Q: What does HSE06 + SOC give for Ga2SiTe (space group I-42d)?
A: The intrinsic Seebeck coefficient along the a axis at 900 K is -161 uV/K and the S_c (undoped, 900 K) is 5 uV/K.

Q: What does r2SCAN + SOC give for WMoO6 (space group Amm2, no. 38)?
A: The intrinsic thermopower at 900 K is -548 uV/K.

Task: estimate the HSE06 + SOC result for CdZn4Te4S (space group Imm2, no. 44).
Answer: intrinsic thermopower at 900 K -604 uV/K

Q: What does r2SCAN + SOC give for Sr2Sb2O2Se3 (space group C2/m, no. 12) (remark: The undoped crystal's own electrons and holes change the coefficient by 10 μV/K or more up to 10¹⁸ per cm³ at 900 K, and the second set's often at heavier doping and lower temperature too. Those values hang on the gap, and on giving electrons and holes the same relaxation time. r2SCAN usually makes a gap too narrow. HSE06 gives these bands a gap of 1.12 eV)?
A: The intrinsic thermopower at 600 K is -18 uV/K and the intrinsic thermopower at 900 K is 22 uV/K.

Q: What does HSE06 + SOC give for full-Heusler YPd2Bi?
A: The intrinsic thermopower at 300 K is 6 uV/K, the intrinsic thermopower at 600 K is 10 uV/K and the intrinsic thermopower at 900 K is 12 uV/K.

Q: What does HSE06 + SOC give for Cu2ZnSiTeSe3 (space group Cm, no. 8)?
A: The undoped thermopower at 900 K with ∇T along the direction of best electrical conduction is -238 uV/K, the Seebeck coeff. (intrinsic, 2nd most conductive direction, 900 K) is -449 uV/K and the intrinsic Seebeck coefficient along the least conductive principal axis at 900 K is -647 uV/K.

Task: estimate the r2SCAN + SOC result for Ca2Ir2Si (space group C2/c, no. 15) (remark: The undoped crystal's own electrons and holes change the coefficient by 10 μV/K or more up to 10²¹ per cm³ at 300 K, up to 10²¹ at 600 K and up to 10²¹ at 900 K, and the second set's often at heavier doping and lower temperature too. Those values, of which some even have their sign reversed, hang on the overlap, and on giving electrons and holes the same relaxation time. HSE06 gives these bands no gap).
Answer: intrinsic thermopower at 300 K -9 uV/K, intrinsic thermopower at 600 K -16 uV/K and intrinsic thermopower at 900 K -20 uV/K

Q: What does HSE06 + SOC give for Cd3Te2S (space group P3m1, no. 156)?
A: The intrinsic thermopower at 600 K is -277 uV/K and the intrinsic thermopower at 900 K is -214 uV/K.

Task: estimate the r2SCAN + SOC result for Bi2Cu2O2TeS (space group P4mm) (remark: The undoped crystal's own electrons and holes change the coefficient by 10 μV/K or more up to 10²⁰ per cm³ at 300 K, up to 10²⁰ at 600 K and up to 10²¹ at 900 K, and the second set's often at heavier doping and lower temperature too. Those values hang on the gap, and on giving electrons and holes the same relaxation time. r2SCAN usually makes a gap too narrow. HSE06 gives these bands a gap of 0.27 eV).
Answer: intrinsic Seebeck coefficient along the a axis at 300 K 37 uV/K, intrinsic Seebeck coefficient along the a axis at 600 K 27 uV/K, intrinsic Seebeck coefficient along the a axis at 900 K 11 uV/K, S_c (undoped, 300 K) 70 uV/K, S_c (undoped, 600 K) 41 uV/K and S_c (undoped, 900 K) -154 uV/K

Task: estimate the HSE06 + SOC result for Hg2ZnSe3 (space group Cc).
Answer: intrinsic thermopower at 300 K -662 uV/K, intrinsic thermopower at 600 K -323 uV/K and intrinsic thermopower at 900 K -213 uV/K

Task: estimate the HSE06 + SOC result for Ta3Ga2 (space group P4/mbm, no. 127).
Answer: intrinsic Seebeck coefficient along the a axis at 300 K 5 uV/K, intrinsic Seebeck coefficient along the a axis at 600 K 10 uV/K, intrinsic Seebeck coefficient along the a axis at 900 K 14 uV/K, S_c (undoped, 300 K) 9 uV/K, S_c (undoped, 600 K) 18 uV/K and S_c (undoped, 900 K) 26 uV/K

Q: What does r2SCAN + SOC give for rhombohedral perovskite mercury titanate (space group R-3c, no. 167)?
A: The intrinsic Seebeck coefficient along the a axis at 900 K is -702 uV/K and the S_c (undoped, 900 K) is -378 uV/K.

Task: estimate the r2SCAN + SOC result for HgZn3O4 (space group Pmn21, no. 31) (remark: The undoped crystal's own electrons and holes change the coefficient by 10 μV/K or more up to 10¹⁹ per cm³ at 300 K, up to 10²⁰ at 600 K and up to 10²⁰ at 900 K, and the second set's often at heavier doping and lower temperature too. Those values, of which some even have their sign reversed, hang on the gap, and on giving electrons and holes the same relaxation time. r2SCAN usually makes a gap too narrow. HSE06 gives these bands a gap of 1.22 eV).
Answer: intrinsic thermopower at 300 K -146 uV/K, intrinsic thermopower at 600 K -107 uV/K and intrinsic thermopower at 900 K -95 uV/K

Q: What does HSE06 + SOC give for PtTi3S8 (space group R-3m, no. 166)?
A: The intrinsic Seebeck coefficient along the a axis at 600 K is 181 uV/K, the intrinsic Seebeck coefficient along the a axis at 900 K is 129 uV/K, the S_c (undoped, 600 K) is -439 uV/K and the S_c (undoped, 900 K) is -354 uV/K.

Q: What does HSE06 + SOC give for Hg2CdS3 (space group Cmc21, no. 36)?
A: The intrinsic Seebeck coefficient along the a axis at 600 K is -658 uV/K, the intrinsic Seebeck coefficient along the a axis at 900 K is -426 uV/K, the thermopower S (undoped, b direction, 600 K) is -654 uV/K, the thermopower S (undoped, b direction, 900 K) is -423 uV/K, the S_c (undoped, 600 K) is -701 uV/K and the S_c (undoped, 900 K) is -449 uV/K.

Task: estimate the r2SCAN + SOC result for Au3GeP7 (space group P21/m, no. 11) (remark: The undoped crystal's own electrons and holes change the coefficient by 10 μV/K or more up to 10²⁰ per cm³ at 300 K, up to 10²¹ at 600 K and up to 10²¹ at 900 K, and the second set's often at heavier doping and lower temperature too. Those values hang on the overlap, and on giving electrons and holes the same relaxation time. r2SCAN can close a real gap. HSE06 gives these bands no gap).
Answer: intrinsic thermopower at 300 K 10 uV/K, intrinsic thermopower at 600 K 8 uV/K and intrinsic thermopower at 900 K 4 uV/K